Computed values

formula & space group & case & functional & remark & result \\
\hline
NiPd4Se & C2/m & on the lattice of Pd4PtSe & HSE & - & N(E) within ~0.2 eV of E$_F$ 0.685 states/eV per atom \\
HfZr$_2$MoN$_4$ & No. 187 & - & r2SCAN+SOC & - & N(E) within ~0.2 eV of E$_F$ 0.460 states/eV per atom \\
VRh & No. 65 & uniaxial strain ∥ [001]: +1.6%, transverse dimensions constant & r²SCAN & - & N(E) within ~0.2 eV of E$_F$ 0.574 states/eV per atom; ⟨v$_F$⟩ 3.029 10⁵ m/s; total energy per atom referenced to zero strain 4.091 meV/atom; uniaxial stress σ (positive in tension) 6.011 GPa \\
Hf3AgCu2 & P4/mmm & - & GGA-PBEsol & - & N(E) within ~0.2 eV of E$_F$ 1.267 states/eV per atom; Hill shear modulus 21.65 GPa; aggregate Young's modulus Y (VRH) 61.66 GPa; C$_{11}$ 143.7 GPa; C$_{12}$ 127.9 GPa; C$_{13}$ 134.0 GPa \\
TiPdGe & No. 189 & uniaxial strain ∥ [0001]: +0.8% & HSE & - & N(E) within ~0.2 eV of E$_F$ 0.231 states/eV per atom; total energy per atom referenced to zero strain 0.423 meV/atom; uniaxial stress σ (positive in tension) 0.967 GPa \\
Sc$_2$Rh$_4$ZnPb & No. 166 & - & r²SCAN & - & N(E) within ~0.2 eV of E$_F$ 0.214 states/eV per atom; Hill shear modulus 73.15 GPa; aggregate Young's modulus Y (VRH) 191.0 GPa; C$_{11}$ 269.9 GPa; C$_{12}$ 116.5 GPa; C$_{13}$ 108.7 GPa \\
PtAu$_3$ & No. 166 & - & HSE & - & N(E) within ~0.2 eV of E$_F$ 0.293 states/eV per atom; ⟨v$_F$⟩ 11.32 10⁵ m/s \\
Ir$_3$B$_2$ & No. 74 & uniaxial strain ∥ [001]: -1.5% & r²SCAN & - & N(E) within ~0.2 eV of E$_F$ 0.339 states/eV per atom; total energy per atom referenced to zero strain 3.958 meV/atom; uniaxial stress σ (positive in tension) -6.966 GPa \\
NbIr$_2$Cu & No. 123 & - & HSE & - & N(E) within ~0.2 eV of E$_F$ 0.167 states/eV per atom; ⟨v$_F$⟩ 7.024 10⁵ m/s \\
Ti3Co2Cu & P4/mmm & (110) surface, 8.3 Å film & r²SCAN & doubtful & N(E) within ~0.2 eV of E$_F$ 0.781 states/eV per atom; maximum local spin moment 1.279 μ_B \\
In$_2$Pd$_6$B & No. 225 & - & r²SCAN & - & N(E) within ~0.2 eV of E$_F$ 0.377 states/eV per atom; Hill shear modulus 34.12 GPa; aggregate Young's modulus Y (VRH) 95.63 GPa; C$_{11}$ 199.6 GPa; C$_{12}$ 142.9 GPa; C$_{44}$ 38.59 GPa \\
Cu$_3$PTe$_4$ & No. 215 & - & rSCAN & - & N(E) within ~0.2 eV of E$_F$ 0.351 states/eV per atom \\